Computed values

Crystal	Space group	System	Theory	Remark	Result
monoclinic HfO2	P21/c	N on O's site next to Sn on Hf's site	r2SCAN meta-GGA	-	complex binding energy (> 0 is attractive) for N_O⁴⁺ + Sn_Hf⁰ ⇌ (N_O–Sn_Hf)⁴⁺ 0.09 eV; complex binding energy (> 0 is attractive) for N_O²⁺ + Sn_Hf⁰ ⇌ (N_O–Sn_Hf)²⁺ 0.28 eV; complex binding energy (> 0 is attractive) for N_O¹⁺ + Sn_Hf⁰ ⇌ (N_O–Sn_Hf)¹⁺ 0.41 eV; complex binding energy (> 0 is attractive) for N_O¹⁻ + Sn_Hf⁰ ⇌ (N_O–Sn_Hf)¹⁻ 0.29 eV
baddeleyite (zirconia)	-	complex formed by a C-for-O substitution and a F-for-O substitution	r2SCAN meta-GGA	-	complex binding energy (> 0 is attractive) for C_O²⁻ + F_O¹⁺ ⇌ (C_O–F_O)¹⁻ 0.62 eV
IGZO (InGaZnO₄)	#10	complex formed by a Mg-for-Zn substitution and a Si-for-Ga substitution, an ordered alloy	PBE0	-	complex binding energy (> 0 is attractive) for Mg_Zn⁰ + Si_Ga¹⁺ ⇌ (Mg_Zn–Si_Ga)¹⁺ 0.04 eV
hafnium silicate (HfSiO₄)	#141	complex formed by a Ti-for-Hf substitution and a H interstitial defect	r2SCAN meta-GGA	-	complex binding energy (> 0 is attractive) for Ti_Hf⁰ + Hᵢ¹⁺ ⇌ (Ti_Hf–Hᵢ)¹⁺ 0.24 eV; complex binding energy (> 0 is attractive) for Ti_Hf¹⁻ + Hᵢ¹⁺ ⇌ (Ti_Hf–Hᵢ)⁰ 0.71 eV; complex binding energy (> 0 is attractive) for Ti_Hf¹⁻ + Hᵢ¹⁻ ⇌ (Ti_Hf–Hᵢ)²⁻ -0.27 eV; complex binding energy (> 0 is attractive) for Ti_Hf²⁻ + Hᵢ¹⁻ ⇌ (Ti_Hf–Hᵢ)³⁻ -0.43 eV
gallium nitride (GaN)	-	complex formed by a vacancy on the N sublattice and a H interstitial defect	r2SCAN meta-GGA	-	complex binding energy (> 0 is attractive) for V_N¹⁺ + Hᵢ¹⁻ ⇌ (V_N–Hᵢ)⁰ 1.94 eV
gallium phosphide (GaP)	-	complex formed by a Cd-for-Ga substitution and a Zn-for-Ga substitution	r2SCAN meta-GGA	-	complex binding energy (> 0 is attractive) for Cd_Ga¹⁻ + Zn_Ga¹⁻ ⇌ (Cd_Ga–Zn_Ga)²⁻ -0.35 eV
silicon (Si)	-	complex formed by a Ga substitutional and a Na interstitial defect	r2SCAN meta-GGA	-	complex binding energy (> 0 is attractive) for Ga_Si¹⁻ + Naᵢ¹⁺ ⇌ (Ga_Si–Naᵢ)⁰ 0.61 eV
HZO (HfZrO₄)	#7	complex formed by a Ga-for-Hf substitution and a W-for-Hf substitution, an ordered alloy	PBE0	some electrons of Ga_Hf–W_Hf(-4) may be the host's own; some electrons of W_Hf(-3) may be the host's own; a level of Ga_Hf–W_Hf may be missing	complex binding energy (> 0 is attractive) for Ga_Hf¹⁻ + W_Hf³⁻ ⇌ (Ga_Hf–W_Hf)⁴⁻ -0.22 eV
4H-silicon carbide	-	complex formed by a F-for-C substitution and a Ti-for-Si substitution	HSE06 hybrid DFT	-	complex binding energy (> 0 is attractive) for Fermi energy at the valence band edge 0.75 eV; complex binding energy (> 0 is attractive) for Fermi energy at mid-gap 0.89 eV; complex binding energy (> 0 is attractive) for Fermi energy at the conduction band edge 2.16 eV; complex binding energy (> 0 is attractive) for neutral defects 1.80 eV
2H-molybdenum disulfide	#194	complex formed by a F-for-S substitution and a Nb-for-Mo substitution	HSE06 hybrid DFT	-	complex binding energy (> 0 is attractive) for Fermi energy at the valence band edge 0.86 eV; complex binding energy (> 0 is attractive) for Fermi energy at mid-gap 0.69 eV; complex binding energy (> 0 is attractive) for Fermi energy at the conduction band edge 0.29 eV; complex binding energy (> 0 is attractive) for neutral defects 1.41 eV
2H-tungsten diselenide	-	complex formed by an O-for-Se substitution and a H interstitial defect	HSE06 hybrid DFT	-	complex binding energy (> 0 is attractive) for Fermi energy at the valence band edge 0.24 eV; complex binding energy (> 0 is attractive) for Fermi energy at mid-gap 0.24 eV; complex binding energy (> 0 is attractive) for Fermi energy at the conduction band edge 0.13 eV; complex binding energy (> 0 is attractive) for neutral defects 0.10 eV
hexagonal boron nitride	-	complex formed by an Al-for-B substitution and a vacancy on the N sublattice	r2SCAN meta-GGA	Al_B–v_N(-1) has rearranged away from the named sites	complex binding energy (> 0 is attractive) for Al_B⁰ + V_N¹⁻ ⇌ (Al_B–V_N)¹⁻ 3.27 eV